First-principles data

[r²SCAN] Cl6Cs2MnTl(1 1 0) (No. 225), 7.5 Å slab: surface energy γ = 0.19 J m⁻²
[HSE06] CdHg2Zn2Te5 (I-4m2), (100) surface, 8.9 Å film: surface energy γ = 0.19 J m⁻²
[r²SCAN+rVV10] HgIn4Se9Zn2(0001) (No. 156): surface energy γ = 0.29 J m⁻²
[PBEsol] N3TiZr2(1 0 3) (No. 71): surface energy γ = 1.54 J m⁻²
[r²SCAN+rVV10] GaMg4Sn5(1 0 1) (No. 123), 9.9 Å slab: surface energy γ = 0.66 J m⁻²
[N12-SX] IrKSe2(11-20) (No. 166), 7.7 Å slab (remark: doubtful: it includes the strain energy of another functional's geometry): surface energy γ = 0.83 J m⁻²
[r²SCAN] Ga2MnN4Sn(1 1 1) (No. 121) (remark: may be polar): surface energy γ = 1.57 J m⁻²
[PBEsol] La4Sb3 (I-43d), (332) surface: surface energy γ = 0.99 J m⁻²
[r²SCAN] Zr3Ru4Sb (R-3m), (10-11) surface, ending in half a plane of Sb over Ru: surface energy γ = 1.88 J m⁻²
[r²SCAN] La3O12Sc5(1 1 0) (No. 230): surface energy γ = 1.66 J m⁻²
[r²SCAN] Al2LaO6Y(0 1 0) (No. 31): surface energy γ = 1.56 J m⁻²
[r²SCAN] As31B31GeSi(12-32) (No. 160) (remark: may be polar): surface energy γ = 1.77 J m⁻²
[r²SCAN] La3Mg4Rh4(0 0 1) (No. 71): surface energy γ = 0.96 J m⁻²
[HSE12] YMn2Si2 (I4/mmm), (100) surface, 3.8 Å film (remark: doubtful: it includes the strain energy of another functional's geometry): surface energy γ = 1.59 J m⁻²
[r²SCAN] HfN3Ti2(1 3 1) (No. 12): surface energy γ = 1.53 J m⁻²
[r²SCAN] AgBa6Pd2(0001) (No. 162), a half-occupied layer of Ag termination above 3 Ba: surface energy γ = 0.34 J m⁻²
[r²SCAN] Hf6RuSb2 (P-62m), (11-20) surface: surface energy γ = 1.64 J m⁻²
[r²SCAN] GaIrTi6(2 1 0) (No. 200): surface energy γ = 2.01 J m⁻²
[r²SCAN] HP-Bi2O3(10-10), O termination above O: surface energy γ = 0.41 J m⁻²
[r²SCAN] MgS2Zn(1 1 0) (No. 122), 5.9 Å slab: surface energy γ = 0.64 J m⁻²
[r²SCAN+rVV10] Cs3F5Pd(1 1 1) (No. 127): surface energy γ = 0.37 J m⁻²
[mBEEF] Cl2KTl(11-20) (No. 160), 4.3 Å slab (remark: doubtful: it includes the strain energy of another functional's geometry): surface energy γ = 0.19 J m⁻²
[r²SCAN] Al3O6Sr2(2 1 1) (No. 217) (remark: may be polar): surface energy γ = 1.24 J m⁻²
[r²SCAN+rVV10] In3GaSb4 (I-42m), (001) surface: surface energy γ = 0.73 J m⁻²